Simulation summary

With HISS, we obtain for the (110) surface of Ba3ZnN2O (P4/mmm) (14.4 Å film) a computed lowest direct bandgap of 1.567 eV.
With r²SCAN+rVV10, we obtain for CaSb4Te7 (P-3m1, No. 164) (at a temperature of 300 K) a κ_lat (a axis) of 1.9 W/m-K, a κ_ph ∥ b of 1.9 W/m-K and a lattice thermal conductivity along [001] of 0.49 W/m-K.
With r²SCAN+rVV10, we obtain for a Lu(0001) (P63/mmc)/La2SiO5(10-1) (P21/c) stack (remark: this method failed a lab check: work of separation) an interface separation energy of 1.49 J/m^2.
With r²SCAN+rVV10, we obtain for AgGaTeS (Cc, No. 9) a valence-band separation E_v1 − E_v2 of 0.28 eV.